| formula | symmetry | method | result |
|---|---|---|---|
| monoclinic Na<sub>2</sub>NpPuCl<sub>8</sub> | P2/m | r²SCAN+U | nearest neighbours (Pu–Cl) 2.68 Å; nearest neighbours (Np–Cl) 2.71 Å; nearest neighbours (Na–Cl) 2.79 Å |
| Pu5Ga3 | I4/mcm | r2SCAN meta-GGA | nearest neighbours (Ga–Ga) 2.71 Å; nearest neighbours (Pu–Pu) 2.71 Å; nearest neighbours (Pu–Ga) 3.05 Å |
| orthorhombic Sr<sub>2</sub>TaN<sub>3</sub> | Cmcm | r2SCAN meta-GGA | nearest neighbours (Ta–N) 1.88 Å; nearest neighbours (Sr–N) 2.56 Å |
| HgB4O6F2 | P-1 | r2SCAN meta-GGA | nearest neighbours (B–O) 1.34 Å; nearest neighbours (B–F) 1.41 Å; nearest neighbours (Hg–O) 2.16 Å |
| AlSiSe | R-3m | r²SCAN+rVV10 | nearest neighbours (Si–Si) 2.34 Å; nearest neighbours (Al–Si) 2.43 Å; nearest neighbours (Al–Se) 2.46 Å |
| monoclinic ScMo<sub>2</sub>Mn<sub>9</sub> | C2 | r2SCAN meta-GGA | nearest neighbours (Mn–Mn) 2.37 Å; nearest neighbours (Mo–Mn) 2.79 Å; nearest neighbours (Sc–Mn) 2.82 Å |
| Pd5TeSe12 | C2/m | r²SCAN+rVV10 | nearest neighbours (Pd–Se) 2.51 Å; nearest neighbours (Te–Se) 2.76 Å |
| orthorhombic MnFe<sub>2</sub>B<sub>4</sub> | Immm | r2SCAN meta-GGA | nearest neighbours (B–B) 1.73 Å; nearest neighbours (Fe–B) 2.10 Å; nearest neighbours (Mn–B) 2.25 Å |
| FrMgPO4·6H2O | F-43m | r2SCAN meta-GGA | nearest neighbours (H–O) 0.99 Å; nearest neighbours (P–O) 1.55 Å; nearest neighbours (Mg–O) 2.07 Å; nearest neighbours (Fr–O) 3.57 Å |
| rhombohedral Mg<sub>2</sub>Zn<sub>3</sub>Si | R-3m | r2SCAN meta-GGA | nearest neighbours (Zn–Zn) 2.55 Å; nearest neighbours (Zn–Si) 2.62 Å; nearest neighbours (Mg–Si) 3.01 Å |
| tetragonal PbZrO<sub>4</sub> | I4<sub>1</sub>md | r2SCAN meta-GGA | nearest neighbours (Zr–O) 2.10 Å; nearest neighbours (Pb–O) 2.13 Å |
| rhombohedral Rb<sub>2</sub>NpTa<sub>3</sub>O<sub>12</sub> | R-3m | r2SCAN meta-GGA | nearest neighbours (Ta–O) 1.96 Å; nearest neighbours (Np–O) 2.01 Å; nearest neighbours (Rb–O) 3.13 Å |